We ran DFT-PBE on tetragonal CaMnPb2 in #119 and found that its volume of the conventional unit cell (Z = 4) is 432.3 Å³ and its volume per atom is 27.02 Å³.

We ran DFT-r2SCAN on monoclinic barium gallate in #11 and found that its volume of the conventional unit cell (Z = 2) is 184.0 Å³.

We ran r2SCAN+U on monoclinic Ba3CoMn2O9 in #12 and found that its volume of the conventional unit cell is 386.1 Å³, its number of atoms in the cell is 30 and its volume per atom is 12.87 Å³.

We ran DFT-r2SCAN on monoclinic Ag2TeI6 in #5 and found that its volume of the conventional unit cell (Z = 2) is 737.3 Å³ and its volume per atom is 40.96 Å³.

When tetragonal CaIn2Se4 in #97 is calculated with DFT (LDA), the volume of the conventional unit cell is 360.0 Å³, the number of atoms in the cell is 14 and the volume per atom is 25.71 Å³.

We ran DFT-r2SCAN on tetragonal Ru5Al4Si in #123 and found that its volume of the conventional unit cell (10 atoms) is 130.4 Å³.

We ran DFT-r2SCAN on cubic Laves phase CaRh2 and found that its volume of the conventional unit cell (24 atoms) is 422.2 Å³ and its volume per atom is 17.59 Å³.

We ran DFT-PBEsol on cubic RhCo3N in #221 and found that its volume of the conventional unit cell is 51.86 Å³, its number of atoms in the cell is 5 and its volume per atom is 10.37 Å³.